Crystal	Space group	Theory	Remark	Magnetic moment [μB per formula unit]
TaRuNiCo	Pmmm, no. 47	r²SCAN	-	1.41
Bi$_{3}$Cu$_{4}$InW$_{8}$O$_{32}$	P$\bar{1}$, no. 2	r²SCAN	-	0.00
Cu$_{2}$CoHfSe$_{4}$	I$\bar{4}$2m, no. 121	LDA	another spin order may be lower	3.00
CdNiCl$_{4}$	C2/m, no. 12	PBE+U	other calculations of this phase find no net moment	2.00
Bi$_{2}$CoNiO$_{6}$	P4mm, no. 99	BLYP	another spin order may be lower	1.31
WCr$_{3}$	P4/mmm, no. 123	r²SCAN	-	0.11
PbSO$_{3}$	Pnma, no. 62	r²SCAN	-	0.00
AgCo$_{3}$	Pm$\bar{3}$m, no. 221	PBEsol	another spin order may be lower	5.28
Zr2Ge	I4/mcm	r²SCAN	-	0.00
rock-salt LaP	Fm$\bar{3}$m, no. 225	r2SCAN+rVV10	-	0.00
Eu$_{3}$S$_{4}$	I$\bar{4}$3d, no. 220	r2SCAN+rVV10	-	19.00
LaLu31O32(O2)16	Cm	r²SCAN	-	0.00